We ran PET-OMAD-S (machine-learned potential) on Y$_2$GaSi$_2$ (C2/m, monoclinic) and found that its highest Γ-point phonon frequency of the simulation cell is 389.1 1/cm. We ran DFT (PBEsol) on BaSnO$_3$ (Imma, orthorhombic) (remark: doubtful: the cell's symmetry or starting geometry may have kept it from a lower structure) and found that its highest Γ-point phonon frequency of the simulation cell is 742.9 1/cm. We ran MACE-MPA-0 (machine-learned potential) on BaSrBiTaO6 (Cm) and found that its highest Γ-point phonon frequency of the simulation cell is 713.6 1/cm. When CdInPSe (R3m, rhombohedral) is calculated with MACE-MPA-0 (machine-learned potential), the highest Γ-point phonon frequency of the simulation cell is 310.4 1/cm.